Simulation summary

Compound; Space group; Functional; Remark; Total magnetic moment per formula unit [μB]
MnFePtNi; P4mm; PBEsol; another spin order may be lower; 7.22
NiMn; No. 166; PBE; "doubtful; another spin order may be lower"; 1.06